Computed values

Compound & Space group & Method & Result \\
\hline
CrAlPtO6 & P4_2nm & r2SCAN & rms displacement along one axis at 0 K (Pt) 0.023 Å; rms displacement along one axis at 0 K (Al) 0.043 Å; rms displacement along one axis at 0 K (Cr) 0.035 Å; rms displacement along one axis at 0 K (O) 0.049 Å \\
Pd2Mn & Pnma & r2SCAN & rms displacement along one axis at 0 K (Mn) 0.044 Å; rms displacement along one axis at 0 K (Pd) 0.036 Å \\
LiSrAlF6 & P-31c & r2SCAN & rms displacement along one axis at 0 K (Li) 0.086 Å; rms displacement along one axis at 0 K (Sr) 0.043 Å; rms displacement along one axis at 0 K (Al) 0.047 Å; rms displacement along one axis at 0 K (F) 0.066 Å \\
K6MgBr8 & Fm-3m & r2SCAN+rVV10 & rms displacement along one axis at 0 K (K) 0.067 Å; rms displacement along one axis at 0 K (Mg) 0.066 Å; rms displacement along one axis at 0 K (Br) 0.055 Å \\
SrPdCd2 & Cmcm & r2SCAN & rms displacement along one axis at 0 K (Sr) 0.046 Å; rms displacement along one axis at 0 K (Pd) 0.043 Å; rms displacement along one axis at 0 K (Cd) 0.044 Å \\